Calculated properties

We ran HSE on ordered BaSe0.8Te0.2 [I4/m] and found that its theoretical band-gap energy is 2.7 eV.